* Ba2CuPuO6 (I4/m): r2SCAN+U magnetization M 0.00 μ_B/atom
* Li2CdIn (F-43m): r2SCAN magnetization M 0.00 μ_B/atom